ordered AlSb0.75As0.25 (space group No. 215), O_Sb, in the growth environment that most promotes this defect by r²SCAN+rVV10 with HSE06 band edges (remark: further charges may be stable) -> formation energy for EF in the middle of the band gap 3.19 eV
Sr3Al2As4 (space group No. 15), Va_As, 8f (0.16, 0.08, 0.57), growth conditions giving the lowest defect formation energy by r²SCAN+rVV10 with HSE06 band edges (remark: further charges may be stable) -> formation energy for EF in the middle of the band gap 1.77 eV
2H-MoS2, Va_S, in the growth environment that most promotes this defect by r²SCAN+rVV10 with HSE06 band edges (remark: The perfect crystal gains by a distortion that a defect or a carrier set off in another calculation, so it is probably unstable at 0 K, and these numbers are for the undistorted form) -> formation energy for EF in the middle of the band gap 1.53 eV
ZnIn2Te3Se (space group No. 1), Va_Zn, in the growth environment that most promotes this defect by r²SCAN+rVV10 with HSE06 band edges (remark: further charges may be stable) -> formation energy for EF in the middle of the band gap 0.89 eV
wurtzite GaN (space group P63mc), Si on N's site, in the growth that favours it most by r²SCAN with HSE06 band edges -> formation energy for EF in the middle of the band gap 6.15 eV
Pa3Rh3Sb4 (space group I-43d), Te on Sb's site, in the growth that favours it most by r²SCAN with HSE06 band edges (remark: further charges may be stable) -> formation energy for EF in the middle of the band gap -0.02 eV
SrCa2P2 (space group No. 164), S_P, in the growth environment that most promotes this defect by r²SCAN+rVV10 with HSE06 band edges -> formation energy for EF in the middle of the band gap -0.08 eV
SnPO3F (space group No. 14), O_F, in the growth environment that most promotes this defect by r²SCAN+rVV10 with HSE06 band edges -> formation energy for EF in the middle of the band gap 0.61 eV
Ba2Bi2O5 (space group No. 14), O_i, in the growth environment that most promotes this defect by r²SCAN with HSE06 band edges (remark: further charges may be stable) -> formation energy for EF in the middle of the band gap 1.04 eV
Dy3CuGeSe7 (space group P63), Dy on Ge's site, in the growth that favours it most by r²SCAN with HSE06 band edges -> formation energy for EF in the middle of the band gap 2.13 eV
LiNbO2 (space group No. 160), Va_Li, in the growth environment that most promotes this defect by r²SCAN with HSE06 band edges -> formation energy for EF in the middle of the band gap -0.58 eV
Cu2HgSnTe2Se2 (space group No. 5), Li_Hg, in the growth environment that most promotes this defect by r²SCAN+rVV10 with HSE06 band edges -> formation energy for EF in the middle of the band gap 0.29 eV
Al4C2SeS (space group I-4), F on Se's site, in the growth that favours it most by r²SCAN with HSE06 band edges -> formation energy for EF in the middle of the band gap 1.07 eV
InAsS3 (space group No. 62), N_S, 4c site (0.32, 0.25, 0.2), most favorable growth conditions for this defect by r²SCAN+rVV10 with HSE06 band edges -> formation energy for EF in the middle of the band gap 2.75 eV
hexagonal delafossite CuScO2, Mg_Cu, in the growth environment that most promotes this defect by r²SCAN with HSE06 band edges (remark: further charges may be stable) -> formation energy for EF in the middle of the band gap 2.83 eV
Cd4TeSeS2 (space group No. 121), Li_Cd, in the growth environment that most promotes this defect by r²SCAN+rVV10 with HSE06 band edges -> formation energy for EF in the middle of the band gap 0.57 eV